{"formula": "hexagonal ScAgZn4", "sg": "P63mc, No. 186", "xc": "DFT-LDA", "average DOS within approximately ±0.4 eV of the Fermi level [states/eV per atom]": 0.525}
{"formula": "LaFe4Al8", "sg": "I4/mmm", "case": "no spin", "xc": "DFT-LDA", "average DOS within approximately ±0.4 eV of the Fermi level [states/eV per atom]": 0.996}
{"formula": "tetragonal Hf4CoAg", "sg": "P4/mmm, No. 123", "xc": "GGA-PBEsol", "average DOS within approximately ±0.4 eV of the Fermi level [states/eV per atom]": 0.708, "spin polarisation in the vicinity of the Fermi level [%]": -6.55, "largest on-site spin moment [μB]": 0.410}
{"formula": "monoclinic Ag4AuSn", "sg": "C2, No. 5", "xc": "r²SCAN", "average DOS within approximately ±0.4 eV of the Fermi level [states/eV per atom]": 0.252, "maximum phonon frequency at Γ (simulation cell) [cm⁻¹]": 150.1, "ΔH_mix relative to Au5Sn (R32) and Ag5Sn (R32) [meV per atom]": -30.67}
{"formula": "orthorhombic VNi2", "sg": "Cmcm, No. 63", "xc": "r²SCAN", "average DOS within approximately ±0.4 eV of the Fermi level [states/eV per atom]": 0.786, "spin polarisation in the vicinity of the Fermi level [%]": 4.78, "maximum phonon frequency at Γ (simulation cell) [cm⁻¹]": 286.9, "largest on-site spin moment [μB]": 0.510}
{"formula": "monoclinic HfTaSe4", "sg": "C2/m, No. 12", "xc": "rVV10", "average DOS within approximately ±0.4 eV of the Fermi level [states/eV per atom]": 0.377}
{"formula": "tetragonal Hf3Te2", "sg": "I4/mmm, No. 139", "xc": "r2SCAN+rVV10", "average DOS within approximately ±0.4 eV of the Fermi level [states/eV per atom]": 0.506}
{"formula": "Ba3LaAg4", "sg": "P4/mmm", "case": "neutral Ba-on-La antisite, 32-atom cell", "xc": "vdW-DF-cx", "average DOS within approximately ±0.4 eV of the Fermi level [states/eV per atom]": 0.831}
{"formula": "Mg2AgGeTe4", "sg": "I-42m", "xc": "r2SCAN+SOC", "average DOS within approximately ±0.4 eV of the Fermi level [states/eV per atom]": 0.304}
{"formula": "Zr2In9", "sg": "P-3m1", "case": "Ta substituting for Zr, 1 in 6", "xc": "vdW-DF2", "average DOS within approximately ±0.4 eV of the Fermi level [states/eV per atom]": 0.446}
{"formula": "trigonal Hf3SnSe7Te", "sg": "P3m1, No. 156", "xc": "SG4", "remark": "doubtful: the average over energy may be far from the value at the Fermi level itself, and can even change the other way", "average DOS within approximately ±0.4 eV of the Fermi level [states/eV per atom]": 0.187}
{"formula": "orthorhombic Tl2YBiS4", "sg": "Imma, No. 74", "xc": "HSE", "average DOS within approximately ±0.4 eV of the Fermi level [states/eV per atom]": 0.203}
{"formula": "ZrTaMo2S8", "sg": "Pmm2", "case": "+2% biaxial strain in the (010) plane, other dimensions held", "xc": "HSE", "average DOS within approximately ±0.4 eV of the Fermi level [states/eV per atom]": 0.269}
{"formula": "triclinic Sc6C2PSe3", "sg": "P-1, No. 2", "case": "neutral Sc interstitial, 36-atom cell", "xc": "r2SCAN+D3(BJ)-ATM", "average DOS within approximately ±0.4 eV of the Fermi level [states/eV per atom]": 0.344}
{"formula": "monoclinic Mo3PtS7Te", "sg": "Pm, No. 6", "xc": "r2SCAN+D3(BJ)", "average DOS within approximately ±0.4 eV of the Fermi level [states/eV per atom]": 0.139}
{"formula": "tetragonal CrNi2", "sg": "I4/mmm, No. 139", "case": "neutral Ni antisite on the Cr site, 27-atom cell", "xc": "r2SCAN+rVV10", "average DOS within approximately ±0.4 eV of the Fermi level [states/eV per atom]": 1.170}
{"formula": "ZrV3C4", "sg": "R-3m", "case": "N substituting for C (next to 6 V), 1 in 16", "xc": "GGA-PBEsol", "average DOS within approximately ±0.4 eV of the Fermi level [states/eV per atom]": 0.436}
{"formula": "LaMnRhGe2", "sg": "I-4m2", "case": "neutral Mn-on-Rh antisite, 30-atom cell", "xc": "r²SCAN", "average DOS within approximately ±0.4 eV of the Fermi level [states/eV per atom]": 0.534, "spin polarisation in the vicinity of the Fermi level [%]": -12.70, "M_tot per cell [μB]": 3.619, "largest on-site spin moment [μB]": 3.531}
{"formula": "monoclinic ordered WPtS3Te0.5Se0.5", "sg": "Cm, No. 8", "xc": "HSE", "average DOS within approximately ±0.4 eV of the Fermi level [states/eV per atom]": 0.227}
{"formula": "cubic SrAuBi", "sg": "F-43m, No. 216", "case": "neutral vacant Au site, 24-atom cell", "xc": "r²SCAN", "average DOS within approximately ±0.4 eV of the Fermi level [states/eV per atom]": 0.193}
{"formula": "Co9B2Ge4", "sg": "I-42m", "xc": "GGA-PBEsol", "average DOS within approximately ±0.4 eV of the Fermi level [states/eV per atom]": 0.877, "spin polarisation in the vicinity of the Fermi level [%]": -19.16, "largest on-site spin moment [μB]": 0.466}
{"formula": "cubic AuAl7", "sg": "Fm-3m, No. 225", "case": "Ge atom occupying an Al lattice site (next to 12 Al), 1 in 56", "xc": "GGA-PBEsol", "remark": "doubtful", "average DOS within approximately ±0.4 eV of the Fermi level [states/eV per atom]": 0.375}
{"formula": "tetragonal Nb5Te4", "sg": "I4/m, No. 87", "xc": "DFT-LDA", "average DOS within approximately ±0.4 eV of the Fermi level [states/eV per atom]": 0.648}
{"formula": "Cu3SbSe4", "sg": "Pmn21", "case": "neutral Cu vacancy (site 2 of 2), 32-atom cell", "xc": "PBEsol+D3(BJ)", "average DOS within approximately ±0.4 eV of the Fermi level [states/eV per atom]": 0.405}